r2SCAN gives AgPt7O16 (space group P-1) (remark: the magnetic order is undecided) a total spin moment of 0.94 μB per formula unit.
r2SCAN gives FrK2As (space group P63cm) a magnetic moment of 0.00 μB per formula unit.
r2SCAN gives PdCuBe (space group P4/mmm) a magnetic moment of 0.00 μB per formula unit.
r2SCAN+rVV10 gives Ag2CuSbO4 (space group Cmmm) a magnetic moment of 0.00 μB per formula unit.
r2SCAN predicts that Cd5Si5Sb2As8 (space group C2) has a M_tot per f.u. of 0.00 Bohr magnetons.
r2SCAN predicts that Cs3Ca(AsO4)2 (space group C2/m) has a net moment per formula unit of 1.00 μB.
PBE gives Mn2OsPt (space group I4/mmm) a magnetic moment of 0.00 μB/formula unit.
r2SCAN+D4 predicts that Sb2Te3 (space group C2/m) has a net magnetic moment of 0.00 μB per formula unit.